First-principles data

compound  space group  case  functional  result
Sc2Ni6B  R-3m, #166  -  r²SCAN  E_above_hull 0.0 meV per atom; cohesive energy per atom 5.17 eV per atom; electronic density of states at the Fermi level N(EF) 0.50 per eV per atom; γ_band 10.62 mJ/(mol K²); theoretical density 7.10 g cm⁻³
CaNi6Si4  P-6m2  -  r²SCAN  E_above_hull 3 meV per atom; cohesive energy per atom 5.01 eV per atom; electronic density of states at the Fermi level N(EF) 0.45 per eV per atom; γ_band 11.6 mJ/(mol K²); theoretical density 6.11 g cm⁻³
CaMg2Ag4Zn  R-3m, #166  -  r²SCAN  E_above_hull 88 meV per atom; cohesive energy per atom 2.45 eV per atom; electronic density of states at the Fermi level N(EF) 0.33 per eV per atom; γ_band 6.32 mJ/(mol K²); theoretical density 6.12 g cm⁻³
BeGePAs  I212121  -  r²SCAN  min. optical phonon freq. at Γ (imag. as negative) 123.1 1/cm; isotropically averaged linear thermal expansion coefficient (TEC) at 300 K 5.287 10⁻⁶/K; Grüneisen coefficient at a temperature of 300 K 0.729; constant-pressure heat capacity (Cp) at 300 K 82.32 J/(mol K); S(298.15 K) 90.52 J/(mol K)
Hf2CrMn3  R-3m, #166  uniaxial [1-100] strain of +0.75%  PBEsol+DMFT  electronic specific heat coefficient Cel/T 55.926 mJ/(mol K²)
Fe3Ti2Si  P-3m1, #164  -  r²SCAN  isotropically averaged linear thermal expansion coefficient (TEC) at 300 K 6.485 10⁻⁶/K; Grüneisen coefficient at a temperature of 300 K 1.509; constant-pressure heat capacity (Cp) at 300 K 129.30 J/(mol K)
Pd4Ag3Zn  I4/mmm, #139  -  r²SCAN  E_above_hull 35 meV per atom; cohesive energy per atom 3.50 eV per atom; electronic density of states at the Fermi level N(EF) 0.23 per eV per atom; γ_band 4.32 mJ/(mol K²); theoretical density 10.84 g cm⁻³
AuSO4  P-1  -  r²SCAN+rVV10  isochoric molar heat capacity at 50 K 27.6 J/(mol K); isochoric molar heat capacity at 100 K 49.2 J/(mol K); isochoric molar heat capacity at 200 K 78.6 J/(mol K); isochoric molar heat capacity at 298 K 99.0 J/(mol K); isochoric molar heat capacity at 600 K 129.6 J/(mol K); isochoric molar heat capacity at 1000 K 141.0 J/(mol K)
BaPd4P2  P42/mnm  -  r²SCAN  E_above_hull 70 meV per atom; cohesive energy per atom 4.31 eV per atom; electronic density of states at the Fermi level N(EF) 0.48 per eV per atom; γ_band 7.98 mJ/(mol K²); theoretical density 8.36 g cm⁻³
La2FePdSi4  Amm2, #38  -  r²SCAN  E_above_hull 70 meV per atom; cohesive energy per atom 5.15 eV per atom; electronic density of states at the Fermi level N(EF) 0.58 per eV per atom; γ_band 11.04 mJ/(mol K²); theoretical density 6.00 g cm⁻³
SrNiRuSi2  I-4m2, #119  -  r²SCAN  E_above_hull 19 meV per atom; cohesive energy per atom 5.07 eV per atom; electronic density of states at the Fermi level N(EF) 0.31 per eV per atom; γ_band 3.65 mJ/(mol K²); theoretical density 5.76 g cm⁻³
YbNi5Si3  Pnma  -  r²SCAN  E_above_hull 0.0 meV per atom; cohesive energy per atom 5.03 eV per atom; electronic density of states at the Fermi level N(EF) 0.80 per eV per atom; γ_band 16.92 mJ/(mol K²); theoretical density 8.02 g cm⁻³; ΔEf with SOC -0.674 eV per atom